Sc1 Te2 Y2 [P4/mbm] by r2SCAN+rVV10 → formation energy from the elements -1.15 eV atom⁻¹
Au5 Pd5 Sc2 [C2/m] by DFT-r2SCAN → total DOS at the Fermi energy calculated with SOC 0.31 per eV per atom
tetragonal PtS, Si substituting for S ($\mathrm{Si_{S}}$), 1 in 16 by TPSS (remark: doubtful: the moment doesn't fit the electron count, so bands are partly filled on this k-mesh) → net spin magnetisation per cell 0.983 μ_B, maximum atom-resolved spin moment 0.076 μ_B
Ru1 S1 Se1 [Fdd2] by DFT-r2SCAN → C$_{11}$ 237 GPa, C$_{12}$ 62.0 GPa, C$_{13}$ 119 GPa, C$_{22}$ 366 GPa, C$_{23}$ 65.0 GPa, C$_{33}$ 270 GPa
In2S3 [R-3c], S on In's site, in the growth that favours it most by r2SCAN with HSE06 band edges (remark: further charges may be stable) → formation energy in the +1 charge state with the Fermi level at the valence band maximum 1.01 eV, formation energy in the 0 charge state with the Fermi level at the valence band maximum 2.29 eV, formation energy in the -1 charge state with the Fermi level at the valence band maximum 3.57 eV
Al4 Ga1 Sb5 [R3m] by DFT-r2SCAN → min. optical phonon freq. at Γ (imag. as negative) 37.20 cm-1, κ$_{l}$,avg (300 K) 38.41 W m-1 K-1, 300 K lattice thermal conductivity (LTC) transverse to the c axis 43.22 W m-1 K-1, orientation-averaged phonon thermal conductivity at 300 K for isotopically pure material 39.49 W m-1 K-1
Ba1 F4 Li1 Rb1 [Cmcm] by DFT-r2SCAN → minimum lithium–fluorine bond distance d$_{min}$ 1.96 Å, minimum barium–fluorine bond distance d$_{min}$ 2.65 Å, minimum rubidium–fluorine bond distance d$_{min}$ 2.78 Å
Rh2 S6 Ta9 [P-62m] by DFT-r2SCAN → density of electronic states at ε$_{F}$ 0.38 per eV per atom
Ge1 Sn1 [P6$_{3}$mc] by PET-OMAD-S (machine-learned potential) → average volume per atom 28.5 A^3/atom
Li3 Mg1 Mn1 N3 [R-3] by DFT-r2SCAN → ρ 3.00 g/cm³, energy relative to competing phases 95 meV atom⁻¹, cohesive energy 3.65 eV atom⁻¹
Li1 Nb1 O2 [P6$_{3}$/mmc], Pb substituting for Nb ($\mathrm{Pb_{Nb}}$), 1 in 8 by DFT-PBEsol → ΔE$_{sub}$ 7.52 eV
Cu3 Mg1 Sb4 Sr2 [P-4m2] by DFT-r2SCAN → Mg NQCC (absolute value) 1.63 MHz, highest zero-field quadrupole resonance frequency of the Mg nuclei 0.490 MHz
C34H20F4O2 [P-1] by r2SCAN+rVV10 → ratio of bulk to shear moduli (K/G) 2.66, longitudinal speed of sound 3.69 km s⁻¹, transverse sound velocity 1.85 km s⁻¹, mean acoustic wave velocity 2.07 km s⁻¹, θ$_{Debye}$ 290 K, theoretical minimum κ$_{L}$ 0.91 W m-1 K-1
Cu5Al [P-62m] by DFT-r2SCAN → V$_{zz}$ at the Al nucleus 0.13 ×10²¹ V/m², asymmetry parameter of the electric field gradient at Al 0.00, Al NQCC (absolute value) 0.449 MHz, highest zero-field quadrupole resonance frequency of the Al nuclei 0.135 MHz
Cl3 In1 [C2/m] by r2SCAN+rVV10 shifted to the HSE06 gap → E$_{onset}$ (direct absorption, α = 1/μm) 5.05 eV, theoretical offset of the absorption onset above the band gap 0.13 eV, E$_{onset}$ (direct absorption, α = 10/μm) 5.48 eV, direct-transition absorption coefficient α(589 nm) 0.00 per μm, ideal solar cell efficiency η (thickness L = 0.5 μm, direct absorption) 0.0 %
As1 Cu1 Te1 [P-3m1] by DFT-HSE06 → average DOS within approximately ±0.2 eV of the Fermi level 0.253 states/eV per atom
Si1 Te4 V2 [P-1] by r2SCAN+rVV10 → formation energy from the elements -0.41 eV atom⁻¹
As2 Cu2 K1 Li2 [R-3m] by DFT-r2SCAN → interband imaginary permittivity ε″ at 3 eV 3.3, interband imaginary permittivity ε″ at 5 eV 7.1
O5 Ta2 [Cmmm], Sn substituting for Ta ($\mathrm{Sn_{Ta}}$), 1 in 8 by DFT-PBEsol → ΔE$_{sub}$ 6.18 eV
Cl8 Rb1 Sn2 Ti1 [P-1] by r2SCAN+U+rVV10 → energy above the ground-state hull 29 meV atom⁻¹, ρ 3.27 g/cm³, energy of formation including the spin-orbit interaction -1.574 eV atom⁻¹
CaThN2 [I41/amd] by DFT-r2SCAN → energy above the ground-state hull 0.0 meV atom⁻¹, cohesive energy 6.04 eV atom⁻¹, ρ 7.44 g/cm³, energy of formation including the spin-orbit interaction -1.644 eV atom⁻¹
Mn5 Si1 V4 [P4/mmm] by DFT-r2SCAN → unscreened intraband plasma energy 3.92 eV, smallest principal Drude plasma energy ħω_p 2.24 eV, lowest volume plasmon energy E$_{p}$ 16.42 eV, solar absorptance α$_{s}$ (opaque) 46 %, visible light transmission (VLT) through a 10 nm film 24 %, width of the photon-energy range with hyperbolic dispersion 0.00 eV
As1 Na1 Sr1 [P-62m] by r2SCAN+rVV10 → ratio of bulk to shear moduli (K/G) 1.29, longitudinal speed of sound 4.52 km s⁻¹, transverse sound velocity 2.79 km s⁻¹, mean acoustic wave velocity 3.08 km s⁻¹, θ$_{Debye}$ 307 K, theoretical minimum κ$_{L}$ 0.63 W m-1 K-1
PbClBr [Pnma], (110) surface, 5.9 Å film by SOGGA → CBM depth below vacuum 3.28 eV